Calculated properties

crystal  space group  method  result
AuBiOSe  R3m  MACE-MPA-0 (machine-learned potential)  unit cell volume (hexagonal axes) 267.9 Å³; number of formula units Z 3
Gd₅Ni₂Sb  I4/mcm  r²SCAN+rVV10  conventional cell volume 794.2 Å³; number of atoms in the cell 32
CoSc₂ZrO₆  Pcca  r²SCAN+U  cell volume V (Z = 8) 952.8 Å³
Rh₃PdGe₂  Pmc2₁  r2SCAN meta-GGA  unit cell volume (12 atoms) 170.5 Å³
LaNiSb  P6₃/mmc  r2SCAN meta-GGA  unit-cell volume 142.9 Å³; number of atoms in the cell 6
EuScAs  I4/mmm  r2SCAN meta-GGA  volume of the conventional unit cell (12 atoms) 294.7 Å³
K2Ba(O2)2  Ibam  r2SCAN meta-GGA  unit cell volume 507.9 Å³; number of formula units Z 4
SrPt3Cu2  P6/mmm  DFT (PBEsol)  unit cell volume (Z = 1) 102.4 Å³
Pt₄Ag  R3̄m  r2SCAN meta-GGA  cell volume V (hexagonal axes) 233.7 Å³; number of formula units Z 3
PuRu₃B₂  P6/mmm  HSE06 hybrid DFT  unit cell volume 77.57 Å³; number of atoms in the cell 6; volume per atom 12.93 Å³
Ba₃GaPu₂O₉  P3  r²SCAN+U  cell volume (15 atoms) 228.3 Å³
Co₇Pt₃  C2/m  DFT (PBEsol)  cell volume V 239.6 Å³; number of atoms in the cell 20; volume per atom 11.98 Å³
Sr₂Sb₂O₇  Fd3̄m  r2SCAN meta-GGA  volume of the unit cell 1190 Å³; number of formula units Z 8
Hf₃WO₈  Cmmm  MACE-MPA-0 (machine-learned potential)  unit cell volume 305.1 Å³; number of formula units Z 2
orthorhombic LaTaO₄  -  r2SCAN meta-GGA  conventional cell volume 328.3 Å³; number of formula units Z 4
FeAsI  Pmn2₁  r2SCAN meta-GGA  conventional cell volume 117.8 Å³; number of atoms in the cell 6; volume per atom 19.64 Å³
HfZr₂GeO₈  Amm2  DFT (PBEsol)  cell volume V (24 atoms) 260.4 Å³; volume per atom 10.85 Å³
PBr3  Pnma  r²SCAN+D4  conventional cell volume 525.4 Å³; number of formula units Z 4
Ga₂PAs  Pmc2₁  GFN1-xTB (tight binding)  unit cell volume 185.5 Å³; number of atoms in the cell 8; volume per atom 23.19 Å³
GdPd₃  Pm3̄m  optB88-vdW  unit cell volume 70.88 Å³; number of atoms in the cell 4; volume per atom 17.72 Å³
Fe3Pd5  Cmmm  r2SCAN meta-GGA  unit-cell volume 225.1 Å³; number of formula units Z 2; volume per atom 14.07 Å³
KNa2HgF6  R3  r2SCAN meta-GGA  unit cell volume (hexagonal axes, 30 atoms) 471.6 Å³
CaBeSe₂  Cm  r2SCAN meta-GGA  unit cell volume 372.0 Å³; number of formula units Z 4; volume per atom 23.25 Å³
CoRhPt₄Al₆  I4/mmm  BEEF-vdW  volume of the unit cell 343.0 Å³; number of formula units Z 2; volume per atom 14.29 Å³